First-principles data

TaWC$_{2}$ (P$\bar{3}$m1) / GGA-PBEsol / cell volume V (Z = 3) 127.0 Å³ / volume per atom 10.59 Å³